Calculated properties

Sr3YIrO6 (R-3c) was studied in r²SCAN shifted to the HSE06 gap, where its refractive index at 589 nm (E ⊥ c) equals 2.07 and its refractive index at 589 nm for light polarized along c equals 2.23.
Within DFT (r2SCAN), BaPtGe (Pnma) is found to have a CIELAB lightness of 72, a CIE a* of 3, a b* (CIELAB color) of 8 and a CIELAB chroma of 8.
W2Mn3Fe (P63/mmc) was studied in DFT (r2SCAN), where its atomic volume equals 13.0 Å3/atom.
Within DFT (r2SCAN), Ca6Ti3Ta5N14 (P2/m) is found to have a formation energy from the elements of -1.52 eV atom⁻¹.
Within DFT (r2SCAN), Nb15MnC16 (Im-3m) is found to have an atomic volume of 11.2 Å3/atom.
AgNiF3 (Cmcm) was studied in hybrid DFT (HSE06), where its computed E_g^dir equals 3.97 eV.
Cs3TeO4F (P-43m) was studied in hybrid DFT (HSE06), where its computed E_g^dir equals 5.09 eV, its computed band-gap energy (incl. SOC) equals 5.06 eV and its computed lowest direct bandgap including spin-orbit interaction equals 5.06 eV.
Within r²SCAN+rVV10, TlYTe2 (R-3m) (at 300 K) is found to have a frequency below which phonons contribute 50% of κ_L of 28 cm⁻¹ and a frequency below which phonons contribute 90% of κ_L of 144 cm⁻¹.
SiGe3 (Imm2) was studied in PET-MAD-S 1.6 (machine-learned potential), where its atomic volume equals 22.1 Å3/atom.
A (100)-oriented surface of Ba2LaInTe5 (Cmc21) (outermost layer Ba2LaInTe5, subsurface Ba2LaInTe5, from the bulk band edges) was studied in r²SCAN+rVV10, where its surface ionisation energy equals 4.81 eV.
LaAuSn2 (P4/nmm) was studied in DFT (r2SCAN), where its magnetization M equals 0.00 μ_B/atom.
Within DFT (r2SCAN), SrNb2O3 (I4/mmm) is found to have an incompressibility of 172 GPa.
Within r²SCAN+rVV10, V (110) deposited on Hf-ended SrHfO3 (010) (remark: this method failed a lab check: a work of adhesion's change between two substrates) is found to have a work of separation W_sep of 2.04 J/m², an adhesion energy W_ad (capped at twice the metal's surface energy) of 2.04 J/m² and a θ_c of 108 deg.
Ba4Rh3Cu (Pmm2) was studied in DFT (r2SCAN), where its principal EFG component V_zz at the Cu site equals -4.75 ×10²¹ V/m², its EFG asymmetry parameter η at the Cu site equals 0.26, its Cu NQCC (absolute value) equals 25.2 MHz and its highest Cu NQR frequency equals 12.8 MHz.
Within DFT (r2SCAN), half-Heusler MgCuSb (F-43m) (remark: without LO-TO splitting) is found to have an ω_max(Γ) of 214 cm⁻¹.
F-43m CdTe(110) on R-3m NaHoS2(10-14) was studied in r²SCAN+rVV10 with HSE06 band edges (remark: 4f levels left out), where its VBO (CdTe − NaHoS2) equals 0.662 eV and its CBO (CdTe − NaHoS2) equals -1.16 eV.